Calculated properties

| Compound | Symmetry | System | Method | Remark | Result |
|---|---|---|---|---|---|
| Sr2ZnS3 | No. 62 | Zn antisite on the S site (Zn_S), site 4c at 0.01 0.25 0.4 | HSE06 | - | (2+/+) level relative to the valence band maximum 1.54 eV; (2+/+) level's depth below the conduction band minimum 1.84 eV; (+/0) level relative to the valence band maximum 1.99 eV; (+/0) level's depth below the conduction band minimum 1.38 eV; (0/-) level relative to the valence band maximum 2.84 eV; (0/-) level's depth below the conduction band minimum 0.54 eV |
| Ca4GeN4 | P21/c | La on Ca's site, site 4e at 0.05 0.08 0.38 | HSE06 | - | (+/0) level relative to the valence band maximum 2.43 eV; (+/0) level's depth below the conduction band minimum 0.02 eV |
| Y3BiO3 | C2/m | O vacancy, site 4i at 0.34 0 0.99 | DD-RSH-CAM | further charges may be stable | (0/2-) level relative to the valence band maximum 0.48 eV; (0/2-) level's depth below the conduction band minimum 0.30 eV |
| HgCd2O3 | No. 166 | In-on-Cd substitution (In_Cd) | HSE06 | further charges may be stable | (+/0) level relative to the valence band maximum 1.30 eV; (+/0) level's depth below the conduction band minimum 0.02 eV |